DFT results

1. hexagonal BN with strain components (−0.5%, 0%) and with the B(1,2) and N(0,1) atoms replaced by C, the N(0,2) atom by O and the B(1,1) atom by Be: r²SCAN Berry phase and orbital centroids excited-to-ground-state difference in static dipole moment (Δμ) 5.14 D